Simulation summary

Task: estimate the GFN1-xTB (tight binding) result for Co1 Ni2 Pt1 Si4 [#6] (remark: doubtful: it relaxed to a cell whose proportions differ from the given one's by over 8%).
Answer: volume of the unit cell 111.8 Å³ and number of formula units Z 1

Task: estimate the LDA result for Fe2 In1 [#164].
Answer: volume of the unit cell (Z = 1) 40.42 Å³

Q: What does r2SCAN give for Ag2 Cd1 Ge1 O4 [#82]?
A: The volume of the unit cell is 222.9 Å³ and the number of atoms in the cell is 16.

Q: What does r2SCAN give for Ba7Cl2F12 [P-6]?
A: The volume of the unit cell (21 atoms) is 408.2 Å³.

Q: What does GAM give for Ag3 Cd1 In4 La4 Mg4 [#215]?
A: The volume of the unit cell (Z = 1) is 423.7 Å³.

Q: What does PBEsol give for Al3 Ga4 N3 Sb4 [#160]?
A: The volume of the unit cell (hexagonal axes) is 838.1 Å³, the number of atoms in the cell is 42 and the volume per atom is 19.95 Å³.

Q: What does r2SCAN give for Mg1 Sc2 Zn1 [#225]?
A: The volume of the unit cell (16 atoms) is 328.7 Å³.

Q: What does r²SCAN+rVV10 give for Pb2TiO6 [P42/mnm]?
A: The volume of the unit cell (18 atoms) is 227.7 Å³.

Q: What does r2SCAN give for Cu2CdSiS2Se2 [P1]?
A: The volume of the unit cell (8 atoms) is 165.5 Å³.

Task: estimate the vdW-DF-cx result for Bi1 Sc2 Se1 [#166].
Answer: volume of the unit cell (hexagonal axes, Z = 3) 274.4 Å³

Task: estimate the HSE06 result for F6 K3 Zn1 [#2].
Answer: volume of the unit cell 167.8 Å³, number of atoms in the cell 10 and volume per atom 16.78 Å³

Q: What does PET-OMat-S (machine-learned potential) give for RhPd [P3m1]?
A: The volume of the unit cell is 58.73 Å³, the number of formula units Z is 2 and the volume per atom is 14.68 Å³.